DFT results

| Formula | Space group | System | Theory | Remark | Result |
|---|---|---|---|---|---|
| monoclinic CoGe | C2/m, no. 12 | - | DFT-r2SCAN | - | √⟨u²⟩ per Cartesian component for Co at 0 K 0.039 angstrom; √⟨u²⟩ per Cartesian component for Ge at 0 K 0.040 angstrom |
| Ba$_{2}$SrBiO$_{6}$ | P$\bar{3}$1c, no. 163 | - | DFT-HSE06 | - | theoretical min. direct gap 0.43 eV |
| IrZn2 | Cmcm | - | DFT-r2SCAN | - | mean Bader charge on iridium atoms -0.91 e; mean Bader charge on zinc atoms 0.46 e |
| SrV$_{2}$O$_{6}$ | C2/m, no. 12 | Si$_{\mathrm{V}}$ defect | r²SCAN with HSE06 band edges | The perfect crystal gains by a distortion that a defect or a carrier set off in another calculation, so it is probably unstable at 0 K, and these numbers are for the undistorted form | ZPL energy for electron capture by the 0 charge state 2.62 eV; relaxation energy E$_{rel}$ (electron capture, initial charge 0) 0.94 eV; average phonon energy ⟨ħω⟩ for electron trapping at a defect of charge 0 66 meV; lower-bound Huang-Rhys factor for capture of an electron by the defect with charge 0 14.1; E$_{em}$ (radiative e⁻ capture, initial charge 0) 1.68 eV |
| ZrNi$_{4}$Ag | F$\bar{4}$3m, no. 216 | biaxially strained by +2.4% in the (001) plane | EAM (force field) | - | total energy per atom referenced to zero strain 9.150 meV atom⁻¹; mean in-plane normal stress in the tension-positive convention 4.444 GPa |
| Na$_{2}$Mn$_{2}$PdO$_{6}$ | C2/m, no. 12 | - | r²SCAN+U | - | energy above the convex hull 64 meV atom⁻¹; theoretical density 4.59 g/cc |
| FeSbTe | P2$_{1}$/c, no. 14 | - | DFT-r2SCAN | - | ⟨ω$_{ph}$⟩ 162 cm⁻¹; Debye temperature from the mean lattice vibrational frequency 311 K; largest phonon DOS gap 26 cm⁻¹; energy of zero-point lattice vibrations 30.1 meV atom⁻¹; c$_{v}$ at 298 K 0.232 J g⁻¹ K⁻¹ |
| Ca$_{3}$ScIn$_{4}$ | P4/mmm, no. 123 | - | DFT-r2SCAN | - | N(E$_{F}$) 0.44 per eV per atom |